{"formula": "orthorhombic Al₈Cu₄RhCo₃", "sg": "Imm2", "xc": "HSE06", "remark": "doubtful: it includes the strain energy of another functional's geometry", "formation energy referenced to the Cmme phases of RhCuAl₂ and CoCuAl₂ [meV atom⁻¹]": 4.391}